Al6PSb5 (No. 47)
functional: GGA-PBEsol
heat of formation: 0.1 eV atom⁻¹

chromium manganese oxide (Cr3MnO8) (No. 8)
functional: GGA-PBEsol
heat of formation: -1.8 eV atom⁻¹